Computed values

formula & symmetry & method & result \\
\hline
LiTmO2 & Pnma, orthorhombic & r²SCAN shifted to the HSE06 gap & long-wavelength index of refraction 1.82; ε_inf 3.32; n(589 nm) 1.85; Δn(λ → ∞) 0.063; optical birefringence at 589 nm 0.067; Abbe number Vd 49 \\
C4H4CoN2O6V2 & C2/c, monoclinic & r²SCAN+rVV10 shifted to the HSE06 gap & long-wavelength index of refraction 2.05; ε_inf 4.18; n(589 nm) 2.14; Δn(λ → ∞) 0.290; optical birefringence at 589 nm 0.334; Abbe number Vd 13 \\
NaBaNdSi3O9 & P212121 & r²SCAN shifted to the HSE06 gap & long-wavelength index of refraction 1.67; ε_inf 2.80; n(589 nm) 1.69; Δn(λ → ∞) 0.012; optical birefringence at 589 nm 0.012; Abbe number Vd 64 \\
Rb2CePd3S6 & Fmmm, orthorhombic & r²SCAN+rVV10 shifted to the HSE06 gap & long-wavelength index of refraction 2.66; ε_inf 7.06; n(589 nm) 3.53; Δn(λ → ∞) 0.270; optical birefringence at 589 nm 1.004; direct absorption edge (α = 1 μm⁻¹) 1.84 eV \\
ZnV2O6 & P-31m, trigonal & r²SCAN shifted to the HSE06 gap & long-wavelength index of refraction 2.78; ε_inf 7.73; n(589 nm) 3.09; Δn(λ → ∞) 0.289; optical birefringence at 589 nm 0.364; Abbe number Vd 6.1 \\
CoMn3(PO4)4 & Pm & r²SCAN+U shifted to the HSE06 gap & long-wavelength index of refraction 1.94; ε_inf 3.74; n(589 nm) 2.08; Δn(λ → ∞) 0.095; optical birefringence at 589 nm 0.102; direct absorption edge (α = 1 μm⁻¹) 2.31 eV \\
Co2ScSnO6 & R3, rhombohedral & r²SCAN+U shifted to the HSE06 gap & long-wavelength index of refraction 2.14; ε_inf 4.59; n(589 nm) 2.22; Δn(λ → ∞) 0.036; optical birefringence at 589 nm 0.036; Abbe number Vd 20 \\
K2CuCl3 & Pnma, orthorhombic & r²SCAN+rVV10 shifted to the HSE06 gap & long-wavelength index of refraction 1.68; ε_inf 2.82; n(589 nm) 1.70; Δn(λ → ∞) 0.027; optical birefringence at 589 nm 0.034; Abbe number Vd 39 \\